Simulation summary

Task: estimate the PBE result for tetragonal ordered Hf0.5Ti0.5O2 [P-4m2].
Answer: unit cell volume 64.16 Å³, number of atoms in the cell 6 and volume per atom 10.69 Å³